| Formula | Space group | Theory | Result |
|---|---|---|---|
| tetragonal copper bismuth oxide (Bi2CuO4) | P4/ncc | r²SCAN | rms displacement along one axis at 0 K (Bi) 0.032 Å; rms displacement along one axis at 0 K (Cu) 0.040 Å; rms displacement along one axis at 0 K (O) 0.058 Å |
| tetragonal ordered AgIn0.5Ga0.5Te2 | I-4 | r2SCAN+rVV10 | rms displacement along one axis at 0 K (Ag) 0.054 Å; rms displacement along one axis at 0 K (In) 0.044 Å; rms displacement along one axis at 0 K (Ga) 0.047 Å; rms displacement along one axis at 0 K (Te) 0.042 Å |
| rhombohedral CuGaF6 | R-3 | r²SCAN | rms displacement along one axis at 0 K (Cu) 0.036 Å; rms displacement along one axis at 0 K (Ga) 0.037 Å; rms displacement along one axis at 0 K (F) 0.059 Å |